{"compound": "WPd7Pt4", "space_group": "P-1", "method": "r2SCAN", "energy above the convex hull [meV per atom]": 32, "cohesive energy per atom [eV/atom]": 5.06, "Fermi-level density of states [per eV per atom]": 0.92, "band-structure Sommerfeld coefficient γ_band [mJ/(mol K²)]": 25.9, "density [g/cm3]": 15.74, "energy of formation including the spin-orbit interaction [eV/atom]": -0.104}
{"compound": "Ca-Au-In compound CaAu₈In₂", "space_group": "C2/m, no. 12", "method": "r2SCAN", "energy above the convex hull [meV per atom]": 64, "cohesive energy per atom [eV/atom]": 3.40, "Fermi-level density of states [per eV per atom]": 0.25, "band-structure Sommerfeld coefficient γ_band [mJ/(mol K²)]": 6.4, "density [g/cm3]": 14.66, "energy of formation including the spin-orbit interaction [eV/atom]": -0.281}
{"compound": "lanthanum titanium antimonide La₃TiSb₅", "space_group": "P6₃/mcm, no. 193", "method": "r2SCAN+rVV10", "vibrational entropy at 50 K [J/(mol K)]": 54.0, "vibrational entropy at 100 K [J/(mol K)]": 153.0, "vibrational entropy at 200 K [J/(mol K)]": 289.8, "vibrational entropy at 298 K [J/(mol K)]": 375.3, "vibrational entropy at 600 K [J/(mol K)]": 530.1, "vibrational entropy at 1000 K [J/(mol K)]": 644.4}
{"compound": "C₃N₆Na₄Sr", "space_group": "Im3̄m, no. 229", "method": "r2SCAN, harmonic, at constant volume", "constant-volume heat capacity at 298 K (r2SCAN, harmonic approximation) [J/(mol K)]": 260}